Calculated properties

- La2RhSe (R-3m): PET-OMat-S (machine-learned potential) volume of the unit cell (hexagonal axes, Z = 3) 335.0 Å³